First-principles data

Crystal  Symmetry  System  Method  Result
Ag2 B1 In1 S4  I4̄  +2% biaxial strain in the (001) plane  PBEsol  wavenumber of the lowest-lying optical phonon at the Brillouin zone centre (negative if imaginary) 26.09 cm^-1
barium strontium germanide Ba₂SrGe₂  C2/c  -  r2SCAN  ΔHf -0.6 eV/atom
F6 Ge1 Sn2  P1̄  -  r2SCAN  static εr 15
HfNiAu  I4mm  -  PBEsol with spin–orbit coupling  energy below which phonons contribute half of the electrical resistivity at 77 K 14 meV